Calculated properties

formula	space group	functional	remark	result
beta-bismuth sesquioxide	-	r²SCAN	signs depend on the cell's orientation	linear electro-optic coefficient r41 1.88 pm/V; linear electro-optic coefficient r63 0.26 pm/V
monoclinic KLaP4O12 (potassium lanthanum tetraphosphate)	P21, No. 4	r²SCAN	signs depend on the cell's orientation	linear electro-optic coefficient r61 0.02 pm/V; linear electro-optic coefficient r52 -0.01 pm/V
triclinic AsTeS2	P1, No. 1	r2SCAN and r2SCAN+rVV10	signs depend on the cell's orientation	linear electro-optic coefficient r43 -0.69 pm/V; linear electro-optic coefficient r11 0.54 pm/V; linear electro-optic coefficient r53 -0.51 pm/V; linear electro-optic coefficient r32 0.49 pm/V; linear electro-optic coefficient r63 0.45 pm/V; linear electro-optic coefficient r41 0.37 pm/V
tetragonal BeZnSi2P4	I-4, No. 82	r²SCAN	signs depend on the cell's orientation	linear electro-optic coefficient r63 1.51 pm/V; linear electro-optic coefficient r41 1.48 pm/V; linear electro-optic coefficient r51 0.07 pm/V; linear electro-optic coefficient r13 0.04 pm/V
CuGeON	Pmc21	r²SCAN	signs depend on the cell's orientation	linear electro-optic coefficient r23 1.21 pm/V; linear electro-optic coefficient r33 -1.20 pm/V; linear electro-optic coefficient r42 0.55 pm/V; linear electro-optic coefficient r51 0.36 pm/V; linear electro-optic coefficient r13 0.26 pm/V
orthorhombic Bi2MoO6	-	r²SCAN	signs depend on the cell's orientation	linear electro-optic coefficient r13 8.36 pm/V; linear electro-optic coefficient r51 7.93 pm/V; linear electro-optic coefficient r33 7.25 pm/V; linear electro-optic coefficient r42 6.09 pm/V; linear electro-optic coefficient r23 4.41 pm/V
hexagonal BN (boron nitride)	P-6m2, No. 187	r2SCAN and r2SCAN+rVV10	signs depend on the cell's orientation	linear electro-optic coefficient r22 4.08 pm/V
monoclinic Rb2Ca2Si3O9	Pc, No. 7	r²SCAN	signs depend on the cell's orientation	linear electro-optic coefficient r62 0.18 pm/V; linear electro-optic coefficient r31 0.17 pm/V; linear electro-optic coefficient r11 0.08 pm/V; linear electro-optic coefficient r13 0.06 pm/V
tetragonal Mg2ZnMoN4	I-42m, No. 121	r²SCAN	signs depend on the cell's orientation	linear electro-optic coefficient r41 1.90 pm/V; linear electro-optic coefficient r63 1.24 pm/V
rhombohedral CdGa4As4Se	R3m, No. 160	r²SCAN	signs depend on the cell's orientation	linear electro-optic coefficient r33 -3.42 pm/V; linear electro-optic coefficient r22 2.43 pm/V; linear electro-optic coefficient r51 2.02 pm/V; linear electro-optic coefficient r13 1.93 pm/V
rhombohedral IrNb3(PO4)6	R3, No. 146	r²SCAN	signs depend on the cell's orientation	linear electro-optic coefficient r33 10.4 pm/V; linear electro-optic coefficient r22 -5.71 pm/V; linear electro-optic coefficient r51 -4.38 pm/V; linear electro-optic coefficient r13 -3.57 pm/V; linear electro-optic coefficient r11 0.78 pm/V; linear electro-optic coefficient r41 0.64 pm/V
rhombohedral KBe2(BO3)F2 (potassium fluoroboratoberyllate)	R32, No. 155	r²SCAN	signs depend on the cell's orientation	linear electro-optic coefficient r11 0.50 pm/V; linear electro-optic coefficient r41 -0.13 pm/V
beta-silver tetraiodocadmate	I-42m, No. 121	r2SCAN and r2SCAN+rVV10	signs depend on the cell's orientation	linear electro-optic coefficient r41 5.30 pm/V; linear electro-optic coefficient r63 4.97 pm/V